DFT results

Q: What does r2SCAN+D4 give for MoSeS (molybdenum sulfide selenide) in P-3m1, no. 164?
A: The barrier height for layer gliding is 1.87 meV/Å² and the sliding energy barrier (higher value if there are two interlayer gaps) is 2.68 meV/Å².

Q: What does vdW-DF-cx give for Gd2C (digadolinium carbide) in R-3m, no. 166?
A: The barrier height for layer gliding is 5.22 meV/Å² and the sliding energy barrier (higher value if there are two interlayer gaps) is 5.22 meV/Å².

Task: estimate the r2SCAN+rVV10 result for Ta4Nb3Te14 in P3, no. 143.
Answer: barrier height for layer gliding 2.37 meV/Å² and sliding energy barrier (higher value if there are two interlayer gaps) 2.37 meV/Å²

Task: estimate the r2SCAN+rVV10 result for AgVP2S6 in P2/c, no. 13.
Answer: barrier height for layer gliding 1.83 meV/Å² and sliding energy barrier (higher value if there are two interlayer gaps) 1.83 meV/Å²

Q: What does r2SCAN+rVV10 give for Rb2TlPt3Ir3B7N7Te12 in P3, no. 143?
A: The barrier height for layer gliding is 0.45 meV/Å².

Q: What does r2SCAN+rVV10 give for ZnNiP2S6 in C2?
A: The barrier height for layer gliding is 1.23 meV/Å².

Q: What does r2SCAN+rVV10 give for BiSb (bismuth antimonide) in R3m, no. 160?
A: The barrier height for layer gliding is 13.17 meV/Å² and the sliding energy barrier (higher value if there are two interlayer gaps) is 13.17 meV/Å².

Q: What does r2SCAN+rVV10 give for La4Ru2I in R-3m?
A: The barrier height for layer gliding is 5.87 meV/Å² and the sliding energy barrier (higher value if there are two interlayer gaps) is 5.87 meV/Å².

Task: estimate the r2SCAN+rVV10 result for MnOCl (manganese(III) oxychloride) in P21/m, no. 11.
Answer: barrier height for layer gliding 4.31 meV/Å² and sliding energy barrier (higher value if there are two interlayer gaps) 4.31 meV/Å²

Task: estimate the optB86b-vdW result for PbGe2As3 in C2/m.
Answer: barrier height for layer gliding 6.24 meV/Å² and sliding energy barrier (higher value if there are two interlayer gaps) 6.24 meV/Å²

Q: What does r2SCAN+rVV10 give for LaTe3 (lanthanum tritelluride) in Cmcm, no. 63?
A: The barrier height for layer gliding is 3.96 meV/Å² and the sliding energy barrier (higher value if there are two interlayer gaps) is 3.96 meV/Å².

Q: What does r2SCAN+U+rVV10 give for CuZn(OH)3Cl in P21/m?
A: The barrier height for layer gliding is 20.81 meV/Å² and the sliding energy barrier (higher value if there are two interlayer gaps) is 20.81 meV/Å².

Q: What does vdW-DF-cx give for 2H-molybdenum disulphide?
A: The barrier height for layer gliding is 2.78 meV/Å² and the sliding energy barrier (higher value if there are two interlayer gaps) is 2.78 meV/Å².

Task: estimate the r2SCAN+D4 result for LaSe2S in Cmcm, no. 63.
Answer: barrier height for layer gliding 2.64 meV/Å² and sliding energy barrier (higher value if there are two interlayer gaps) 2.64 meV/Å²

Q: What does r2SCAN+rVV10 give for NiPt2S6 in P-31m, no. 162?
A: The barrier height for layer gliding is 3.22 meV/Å².

Task: estimate the r2SCAN+rVV10 result for Al2TiSe4 in P-3m1, no. 164.
Answer: barrier height for layer gliding 1.38 meV/Å² and sliding energy barrier (higher value if there are two interlayer gaps) 1.38 meV/Å²